AsS$_{2}$ [P2$_{1}$], negative charge carriers (e⁻) by r2SCAN with spin–orbit coupling => maximum S²σ/τ at 300 K 6.7 ×10¹⁰ W/(m K² s), maximum S²σ/τ at 600 K 19 ×10¹⁰ W/(m K² s), maximum S²σ/τ at 900 K 29 ×10¹⁰ W/(m K² s)
Sr$_{5}$Ga$_{2}$Ge [I4/mcm] by r2SCAN (remark: metallic, and in good metals electrons carry most of the heat) => K/G 1.86, longitudinal speed of sound 3.50 km/s, shear sound velocity 1.96 km/s, Debye velocity 2.18 km/s, Debye temperature 200 K, κ$_{ph}$,min 0.39 W/mK
Tl2RbAsBr6 [No. 148] by r2SCAN+rVV10 shifted to the HSE06 gap => E$_{onset}$ (direct absorption, α = 1/μm) 3.88 eV, computed blueshift of the absorption onset from the bandgap 0.24 eV, E$_{onset}$ (direct absorption, α = 10/μm) 3.89 eV, α$_{dir}$(589 nm) 0.00 per μm, ideal PCE at 0.5 μm absorber thickness (direct transitions only) 0.1 %
MgSiAsP [Cc], C$_{\mathrm{P}}$, in the growth that favours it most by r2SCAN with HSE06 band edges => formation energy at the VBM for charge state +1 3.76 eV, formation energy at the VBM for charge state 0 2.98 eV, formation energy at the VBM for charge state -1 3.03 eV
Y5Rh2Te [I4/mcm] by r2SCAN => mean Bader atomic volume of yttrium 18.9 Å3, mean Bader atomic volume of rhodium 33.2 Å3, mean Bader atomic volume of tellurium 41.3 Å3
Cd2SiO4 [Fddd], interstitial H by a hydrogen-like model (on r2SCAN's band mass) (remark: a hydrogen-like estimate) => donor level below the CBM 0.04 eV, trap depth of the deepest defect level, relative to the nearest band edge 0.04 eV
Ti5MnSb2 [I4/mcm] by r2SCAN => Ti-3d N(E$_{F}$) per eV per Ti atom 1.19, Mn-3d N(E$_{F}$) per eV per Mn atom 0.59, Sb-5s N(E$_{F}$) per eV per Sb atom 0.010, Sb-5p N(E$_{F}$) per eV per Sb atom 0.086
Sr4Pt2Cu [R-3m] by r2SCAN => 5d-projected electron count per Pt site in the occupied bands 9.6, DOS-weighted average of E − E$_{F}$ over occupied Pt 5d states -2.90 eV, 3d-projected electron count per Cu site in the occupied bands 9.9, DOS-weighted average of E − E$_{F}$ over occupied Cu 3d states -2.83 eV
MnSn3(PO4)4 [Pm], 119Sn Mössbauer spectrum by r2SCAN => mean IS (vs. CaSnO$_{3}$ or SnO$_{2}$) 1.50 mm/s
TaPt$_{2}$ [Cmcm], at 600 K by r2SCAN => cubic anharmonicity of the forces at classical thermal amplitudes as a percentage of the harmonic term 24, percentage contribution of four-phonon processes to the scattering of heat-carrying phonons 18, off-diagonal contribution to lattice thermal conductivity in percent 16
Y$_{3}$Te$_{2}$Se$_{2}$ [C2/m] by r2SCAN+rVV10 => DOS at the Fermi level (SOC included) 0.28 per eV per atom
hexagonal lanthanum sesquioxide [P$\bar{3}$m1], Ag$_{\mathrm{La}}$, in the growth that favours it most by r2SCAN with HSE06 band edges (remark: further charges may be stable) => formation energy at the VBM for charge state +2 -0.14 eV, formation energy at the VBM for charge state +1 1.55 eV, formation energy at the VBM for charge state 0 2.24 eV, formation energy at the VBM for charge state -1 4.15 eV, formation energy at the VBM for charge state -2 5.81 eV, formation energy at the VBM for charge state -3 10.82 eV